Computed values

SrAgBiS3 (space group P21/m, #11) by r2SCAN+rVV10 -> band centre from the valence band top (filled shells, S 3p) -2.48 eV
Pb2AuBr6 (space group P21/c, #14) by r2SCAN+rVV10 -> band centre from the valence band top (filled shells, Br 4p) -2.57 eV
Cs2NpSe3 (space group C2/m, #12) by r2SCAN+rVV10 -> band centre from the valence band top (filled shells, Se 4p) -1.39 eV
RbGe2Br5 (space group Cmcm) by r2SCAN+rVV10 -> band centre from the valence band top (filled shells, Br 4p) -2.57 eV
NaAgNpBr6 (space group P-31c, #163) by r2SCAN+U -> band centre from the valence band top (filled shells, Br 4p) -1.71 eV
Sb3SeBr7 (space group P3m1, #156) by r2SCAN+rVV10 -> band centre from the valence band top (filled shells, Br 4p) -2.25 eV
CoGa2Br6Cl2 (space group C2/m) by r2SCAN+U+rVV10 -> band centre from the valence band top (filled shells, Br 4p) -1.47 eV, electrons per atom (filled shells, Cl 3p) 5.4, band centre from the valence band top (filled shells, Cl 3p) -2.33 eV
RbY2AgS4 (space group Cmcm, #63) by r2SCAN+rVV10 -> band centre from the valence band top (filled shells, S 3p) -2.40 eV
BiHgBr5 (space group C2/c, #15) by r2SCAN+rVV10 -> band centre from the valence band top (filled shells, Br 4p) -1.66 eV
KGdS2 (space group R-3m, #166) by r2SCAN+rVV10 -> band centre from the valence band top (filled shells, S 3p) -1.36 eV
Rb3As2Br6Cl3 (space group P-3m1) by r2SCAN+rVV10 -> band centre from the valence band top (filled shells, Br 4p) -2.11 eV, electrons per atom (filled shells, Cl 3p) 5.5, band centre from the valence band top (filled shells, Cl 3p) -2.20 eV
CsPaH2Cl8 (space group P-1, #2) by r2SCAN+rVV10 -> band centre from the valence band top (filled shells, H 1s) -4.59 eV, electrons per atom (filled shells, Cl 3p) 5.3, band centre from the valence band top (filled shells, Cl 3p) -1.17 eV